{"compound": "PdIn", "space_group": "P2₁3", "method": "DFT (r2SCAN)", "ε_2^inter(3 eV)": 12, "ε_2^inter(5 eV)": 6.1}
{"compound": "Sc₅Ru₄Cd", "space_group": "P4/mmm", "method": "DFT (r2SCAN)", "ε_2^inter(3 eV)": 13, "ε_2^inter(5 eV)": 12}
{"compound": "Ag₅Au₃", "space_group": "I4̄m2", "method": "DFT (r2SCAN)", "ε_2^inter(3 eV)": 4.6, "ε_2^inter(5 eV)": 4.3}
{"compound": "Ca₂Pd₃AuGa₄", "space_group": "P4̄m2", "method": "DFT (r2SCAN)", "ε_2^inter(3 eV)": 3.8, "ε_2^inter(5 eV)": 5.5}
{"compound": "La₃InAl₂", "space_group": "P3̄m1", "method": "DFT (r2SCAN)", "ε_2^inter(0.5 eV)": 7.3, "ε_2^inter(0.75 eV)": 25, "ε_2^inter(1 eV)": 46, "ε_2^inter(1.25 eV)": 52, "ε_2^inter(1.5 eV)": 42, "ε_2^inter(2 eV)": 20}
{"compound": "Ba₂Pt₄InSb₃", "space_group": "P4̄m2", "method": "DFT (r2SCAN)", "ε_2^inter(0.5 eV)": 55, "ε_2^inter(0.75 eV)": 34, "ε_2^inter(1 eV)": 22, "ε_2^inter(1.25 eV)": 17, "ε_2^inter(1.5 eV)": 16, "ε_2^inter(2 eV)": 16}
{"compound": "Nb3V3B4", "space_group": "Amm2", "method": "DFT (r2SCAN)", "ε_2^inter(0.5 eV)": 49, "ε_2^inter(0.75 eV)": 47, "ε_2^inter(1 eV)": 43, "ε_2^inter(1.25 eV)": 33, "ε_2^inter(1.5 eV)": 28, "ε_2^inter(2 eV)": 24}
{"compound": "Ba5Ag4In", "space_group": "P4/mmm", "method": "DFT (r2SCAN)", "ε_2^inter(0.5 eV)": 44, "ε_2^inter(0.75 eV)": 19, "ε_2^inter(1 eV)": 11, "ε_2^inter(1.25 eV)": 11, "ε_2^inter(1.5 eV)": 8.7, "ε_2^inter(2 eV)": 6.1}
{"compound": "VNiRh₆", "space_group": "I4/mmm", "method": "DFT (r2SCAN)", "ε_2^inter(0.5 eV)": 163, "ε_2^inter(0.75 eV)": 108, "ε_2^inter(1 eV)": 103, "ε_2^inter(1.25 eV)": 87, "ε_2^inter(1.5 eV)": 63, "ε_2^inter(2 eV)": 38}
{"compound": "Pd₂CuAl", "space_group": "Fm3̄m", "method": "DFT (r2SCAN)", "ε_2^inter(3 eV)": 7.6, "ε_2^inter(5 eV)": 6.0}
{"compound": "Mg₃Rh₂AgIn₃", "space_group": "P6̄2m", "method": "DFT (r2SCAN)", "ε_2^inter(3 eV)": 18, "ε_2^inter(5 eV)": 7.5}
{"compound": "MgPd₆In", "space_group": "I4mm", "method": "DFT (r2SCAN)", "ε_2^inter(3 eV)": 10, "ε_2^inter(5 eV)": 5.1}
{"compound": "La₃Pt₃Bi₄", "space_group": "I4̄3d", "method": "r2SCAN+rVV10", "ε_2^inter(0.5 eV)": 78, "ε_2^inter(0.75 eV)": 38, "ε_2^inter(1 eV)": 11, "ε_2^inter(1.25 eV)": 11, "ε_2^inter(1.5 eV)": 8.5, "ε_2^inter(2 eV)": 24}
{"compound": "Zr₆C₄As", "space_group": "Cmcm", "method": "DFT (r2SCAN)", "ε_2^inter(0.5 eV)": 43, "ε_2^inter(0.75 eV)": 35, "ε_2^inter(1 eV)": 28, "ε_2^inter(1.25 eV)": 22, "ε_2^inter(1.5 eV)": 18, "ε_2^inter(2 eV)": 15}
{"compound": "Zr₃Rh₂PdZn₃", "space_group": "P6̄2m", "method": "DFT (r2SCAN)", "ε_2^inter(3 eV)": 15, "ε_2^inter(5 eV)": 8.8}
{"compound": "Co3CuAl4", "space_group": "P4/mmm", "method": "DFT (r2SCAN)", "ε_2^inter(0.5 eV)": 68, "ε_2^inter(0.75 eV)": 39, "ε_2^inter(1 eV)": 34, "ε_2^inter(1.25 eV)": 25, "ε_2^inter(1.5 eV)": 20, "ε_2^inter(2 eV)": 14}
{"compound": "In₆Ga₈Sn", "space_group": "R3̄", "method": "DFT (r2SCAN)", "ε_2^inter(3 eV)": 11, "ε_2^inter(5 eV)": 2.5}
{"compound": "Mg₃Au₄Ga₄", "space_group": "Immm", "method": "DFT (r2SCAN)", "ε_2^inter(0.5 eV)": 102, "ε_2^inter(0.75 eV)": 63, "ε_2^inter(1 eV)": 44, "ε_2^inter(1.25 eV)": 33, "ε_2^inter(1.5 eV)": 27, "ε_2^inter(2 eV)": 19}
{"compound": "Pd₅AuIn₄", "space_group": "P4/mmm", "method": "DFT (r2SCAN)", "ε_2^inter(3 eV)": 7.6, "ε_2^inter(5 eV)": 6.4}
{"compound": "Rh₃Zn₂In₂", "space_group": "C2/m", "method": "DFT (r2SCAN)", "ε_2^inter(3 eV)": 9.8, "ε_2^inter(5 eV)": 9.2}
{"compound": "Ti3MoIn2", "space_group": "Cmmm", "method": "DFT (r2SCAN)", "ε_2^inter(3 eV)": 21, "ε_2^inter(5 eV)": 11}
{"compound": "Ba₆Zn₅In", "space_group": "Cmmm", "method": "DFT (r2SCAN)", "ε_2^inter(3 eV)": 3.5, "ε_2^inter(5 eV)": 2.8}
{"compound": "Pd₆Cu₅Sb", "space_group": "Cmmm", "method": "DFT (r2SCAN)", "ε_2^inter(0.5 eV)": 70, "ε_2^inter(0.75 eV)": 44, "ε_2^inter(1 eV)": 30, "ε_2^inter(1.25 eV)": 28, "ε_2^inter(1.5 eV)": 23, "ε_2^inter(2 eV)": 18}
{"compound": "Au₈GaAl₂", "space_group": "C2/m", "method": "DFT (r2SCAN)", "ε_2^inter(0.5 eV)": 77, "ε_2^inter(0.75 eV)": 51, "ε_2^inter(1 eV)": 49, "ε_2^inter(1.25 eV)": 45, "ε_2^inter(1.5 eV)": 30, "ε_2^inter(2 eV)": 22}
{"compound": "NiAs-type cobalt monosulfide", "space_group": "P6₃/mmc", "method": "DFT (r2SCAN)", "ε_2^inter(0.5 eV)": 51, "ε_2^inter(0.75 eV)": 48, "ε_2^inter(1 eV)": 35, "ε_2^inter(1.25 eV)": 24, "ε_2^inter(1.5 eV)": 14, "ε_2^inter(2 eV)": 16}
{"compound": "LiPrSn₂", "space_group": "Cmcm", "method": "DFT (r2SCAN)", "ε_2^inter(3 eV)": 17, "ε_2^inter(5 eV)": 8.1}
{"compound": "Y₄NiAg₃", "space_group": "P4/mmm", "method": "DFT (r2SCAN)", "ε_2^inter(0.5 eV)": 55, "ε_2^inter(0.75 eV)": 37, "ε_2^inter(1 eV)": 20, "ε_2^inter(1.25 eV)": 11, "ε_2^inter(1.5 eV)": 6.5, "ε_2^inter(2 eV)": 7.1}
{"compound": "SrLa₂InN", "space_group": "P4/mmm", "method": "r2SCAN+rVV10", "ε_2^inter(0.5 eV)": 22, "ε_2^inter(0.75 eV)": 16, "ε_2^inter(1 eV)": 17, "ε_2^inter(1.25 eV)": 18, "ε_2^inter(1.5 eV)": 17, "ε_2^inter(2 eV)": 18}
{"compound": "Mg3ZnGa4", "space_group": "C2/m", "method": "DFT (r2SCAN)", "ε_2^inter(0.5 eV)": 103, "ε_2^inter(0.75 eV)": 61, "ε_2^inter(1 eV)": 48, "ε_2^inter(1.25 eV)": 38, "ε_2^inter(1.5 eV)": 35, "ε_2^inter(2 eV)": 33}
{"compound": "Co₂SiP", "space_group": "P2₁/c", "method": "DFT (r2SCAN)", "ε_2^inter(3 eV)": 12, "ε_2^inter(5 eV)": 13}
{"compound": "ordered Ba₀.₂₅Sr₀.₇₅Pd₂", "space_group": "R3m", "method": "DFT (r2SCAN)", "ε_2^inter(0.5 eV)": 22, "ε_2^inter(0.75 eV)": 24, "ε_2^inter(1 eV)": 23, "ε_2^inter(1.25 eV)": 25, "ε_2^inter(1.5 eV)": 29, "ε_2^inter(2 eV)": 24}
{"compound": "La₂Ru₂Sn", "space_group": "C2/c", "method": "DFT (r2SCAN)", "ε_2^inter(0.5 eV)": 44, "ε_2^inter(0.75 eV)": 42, "ε_2^inter(1 eV)": 32, "ε_2^inter(1.25 eV)": 32, "ε_2^inter(1.5 eV)": 34, "ε_2^inter(2 eV)": 24}